Computed values

Ba2IrAu3Sn4 (P-4m2), 119Sn Mössbauer spectrum
functional: DFT-r2SCAN
average isomer shift relative to CaSnO3 or SnO2: 1.97 mm/s

Ag5CsCl8 (P-1)
functional: r2SCAN+rVV10
formation energy per atom: -0.89 eV atom⁻¹

Sc4Se5S (F222)
functional: DFT-HSE06
theoretical electronic band gap: 1.39 eV

Fdd2 Sr3P4(100) on Fddd Ag2SeO4(011)
functional: r2SCAN+rVV10
closest atomic contact across the interface: 1.62 Å

ZnAg2GeTe4 (I-4), hole-type charge carriers
functional: HSE06+SOC
thermopower at 900 K for a doping level of 1e+18 cm⁻³: 376 μV K⁻¹
thermopower at 900 K for a doping level of 1e+19 cm⁻³: 386 μV K⁻¹
thermopower at 900 K for a doping level of 1e+20 cm⁻³: 210 μV K⁻¹
thermopower at 900 K for a doping level of 1e+21 cm⁻³: 82 μV K⁻¹

La2CaBaSe4 (P2/m)
functional: r2SCAN+rVV10
K0: 59 GPa

MgPt5Ga (P4/mmm)
functional: DFT-r2SCAN
electronic density of states N(EF) with SO coupling: 0.73 per eV per atom

W16AgAu (C2/m)
functional: DFT-PBEsol
Debye temperature from elastic constants: 302.8 K

Cs2KInBr4 (I4/mmm)
functional: DFT-HSE06
GH: 5.92 GPa
Hill Young's modulus EH: 15.36 GPa
C11: 28.60 GPa
C12: 4.96 GPa
C13: 4.74 GPa
C33: 28.43 GPa

AuMgCuO4 (Imma)
functional: r2SCAN+U
E_hull: 122 meV per atom
ρ: 6.22 g/cm3
formation energy with SOC: -1.090 eV atom⁻¹

Nb(110) on SrF2(111) (fluorite structure)
functional: r2SCAN+rVV10 with HSE06 band edges
n-SBH: 2.50 eV

UNH (R-3m)
functional: DFT-r2SCAN
magnetic moment per atom: 0.67 Bohr magnetons per atom

TaOCl2 (C2/m)
functional: r2SCAN+rVV10
density-of-states mass md* for holes: 24 m_0
VB effective density of states at 300 K: 3e+21 cm^-3
energy spacing of the two uppermost valence bands: 2.00 eV

TiBeLa3S7 (P6_3)
functional: DFT-r2SCAN
Be NQCC (absolute value): 0.0096 MHz
highest-frequency Be NQR line: 0.0052 MHz
main component Vzz of the EFG tensor at Ti: -6.49 ×10²¹ V/m²
(Vxx − Vyy)/Vzz at the Ti site: 0.74
Ti NQCC (absolute value): 38.7 MHz
highest-frequency Ti NQR line: 7.82 MHz

Fr2LiCrF6 (P-3m1)
functional: r2SCAN+SOC
spin magnetization: 0.20 T

CuBSe2 (C2/m), at 300 K
functional: DFT-r2SCAN
Λ_median of heat-carrying phonons: 6.9 nm
v_median of heat-carrying phonons: 1.8 km/s
median lifetime of heat-carrying phonons: 3.9 ps

HfZr2Rh5 (Pbam)
functional: DFT-r2SCAN
avg. Bader charge (Hf): 1.68 e
avg. Bader charge (Zr): 1.70 e
avg. Bader charge (Rh): -1.02 e

HfSc14Mg (P4/mmm), neutral missing Sc atom (site 3 of 5), 32-atom supercell, elemental reference states
functional: DFT-HSE06
remark: doubtful: it includes the strain energy of another functional's geometry
E_form: 1.82 eV

MgCa2SbAs (Cmc2_1)
functional: r2SCAN and r2SCAN+rVV10
remark: signs depend on the cell's orientation
electrooptic constant r33: -1.28 pm/V
electrooptic constant r42: 0.69 pm/V
electrooptic constant r51: -0.58 pm/V
electrooptic constant r23: 0.51 pm/V
electrooptic constant r13: -0.17 pm/V

CuYBaSe3 (Cmcm), hole-type charge carriers
functional: HSE06+SOC
maximum PF/τ at 300 K: 5.3 ×10¹⁰ W/(m K² s)
maximum PF/τ at 600 K: 15 ×10¹⁰ W/(m K² s)
maximum PF/τ at 900 K: 25 ×10¹⁰ W/(m K² s)

CaMg2BN3 (P6_3/mmc), under biaxial strain of -0.5% in the (0001) plane
functional: MACE-MPA-0 (machine-learned potential)
min. optical phonon freq. at Γ (imag. as negative): 62.57 cm^-1

YCoNiSi2 (I-4m2)
functional: DFT-r2SCAN
optical absorption per unit volume of a small spherical particle in water between 400 and 700 nm: 19 μm²/μm³
optical absorption per unit volume of a small spherical particle in water between 700 and 1350 nm: 7.6 μm²/μm³

TiScH4 (P4/mmm)
functional: DFT-r2SCAN
formation energy per atom: -0.65 eV atom⁻¹

RbNaPbF6 (P312)
functional: DFT-r2SCAN
hole effective mass in the ab plane: 44 m_0
hole effective mass along c: 14 m_0